Simulation summary

The (103) surface of TiTa2C3 in Immm was studied in PET-MAD, on structures that it relaxed and DFT didn't (remark: on (103), nearest to C and Ta), where its H2O dissociation barrier from the adsorbed state, with energies and relaxed structures from a machine-learned interatomic potential equals 0.60 eV, its ETS for H2O dissociation (relaxed and evaluated with an ML potential) equals -0.10 eV and its E_ads(dissociated H2O, adjacent fragments, MLIP//MLIP) equals -0.78 eV.